Calculated properties

## Sc3Ni2Hg (space group No. 123)
PBEsol+DMFT results
largest lasting moment of a d shell in the paramagnet: 0.065 μB
largest instantaneous moment of a d shell: 1.007 μB
mass enhancement of the quasiparticles: 1.117

## ScTi3Sb2 (space group No. 107)
r2SCAN meta-GGA results
magnetic moment: 0.2 μB/atom

## Cs3Ag2PuBr9 (space group No. 164)
r2SCAN+rVV10 results
sizes of spin moments (with spin-orbit coupling, Pu): 4.12 μB

## SrPtGa (space group No. 198)
r2SCAN meta-GGA results
elastic constant (C11): 76.0 GPa
elastic constant (C12): 58.4 GPa
elastic constant (C44): 16.9 GPa

## Bi2InTe4 (space group No. 166)
rev-vdW-DF2 results
density: 7.41 g/cm³
energy above competing phases: 15 meV/atom
states at Fermi level: 0.58 per eV per atom

## AgGaSiO4 (space group No. 161)
r2SCAN meta-GGA results
bulk modulus: 53 GPa

## rock-salt BaTe (space group Fm-3m)
optB88-vdW results
formation energy: -1.9 eV/atom
expt.: formation enthalpy = -269.6 kJ/mol

## Ca2HfZrO6 (space group P21/c), Li on Ca's site
r2SCAN with HSE06 band edges results
emission width at 300 K (electron capture at charge 0): 0.69 eV

## AgBi(CO3)2 (space group C2/c)
HSE06 hybrid DFT results
calculated least direct gap: 4.65 eV
calculated band gap with spin-orbit coupling: 3.80 eV
calculated least direct gap with spin-orbit coupling: 3.96 eV

## MgCd2MnTe4 (space group Pmm2)
r2SCAN+rVV10 results
energy above hull: 11 meV/atom
cohesive energy: 2.89 eV/atom
density: 5.07 g/cm³
formation energy with spin-orbit coupling: -0.638 eV/atom

## Y2Pt4Ga3Ge (space group No. 115)
r2SCAN meta-GGA results
mean Bader charge (Y): 1.84 e
mean Bader charge (Pt): -1.32 e
mean Bader charge (Ga): 0.46 e
mean Bader charge (Ge): 0.23 e

## CdHg3S2Te2 (space group No. 160)
r2SCAN meta-GGA results
formation energy: -0.3 eV/atom

## tetragonal BaNi2P4
r2SCAN meta-GGA results
remark: elastically unstable
density: 5.12 g/cm³

## Pb3S2Se (space group No. 8), neutral lead vacancy (VPb) (site 4 of 6), periodic cell with 36 atoms
r2SCAN meta-GGA results
mean outward shift of the defect site's first shell of neighbours: 0.098 Å
largest shift of a host atom: 0.609 Å

## NiSiO3 (space group No. 15)
r2SCAN+U results
rms displacement along one axis at 298 K (Ni): 0.072 Å
rms displacement along one axis at 298 K (Si): 0.064 Å
rms displacement along one axis at 298 K (O): 0.084 Å

## ScHf5N5 (space group C2/m)
r2SCAN meta-GGA results
volume: 13 Å³/atom

## AgZn3Ga12 (space group C2/m)
r2SCAN meta-GGA results
field gradient Vzz (Ag): -3.96 ×10²¹ V/m²
field gradient's asymmetry (Ag): 0.53

## CaZrSi2O7 (space group C2)
HSE06 hybrid DFT results
calculated band gap: 6.6 eV

## Hg3BeS4 (space group I-42m)
r2SCAN meta-GGA results
highest polar longitudinal frequency: 512 cm-1

## Mg2Zn3S2O3 (space group No. 1)
HSE06 hybrid DFT results
electron effective mass: 0.25 m_e

## Fm-3m SrF2(111) on P-3m1 MgO2H2(0001)
r2SCAN+rVV10 results
work of separation: 0.395 J/m²
shortest distance across: 1.67 Å
interface dipole: 0.993 eV

## La3AlO6 (space group Cmc21)
HSE06 hybrid DFT results
magnetic moment: 0.0 μB/atom

## YAl2 (space group No. 191), biaxial ε_∥ = +1%, (0001) plane
r2SCAN meta-GGA results
strain normal to the (0001) plane: -1.240 %

## Cm2Zr2O7 (space group No. 227)
r2SCAN meta-GGA results
volume: 14 Å³/atom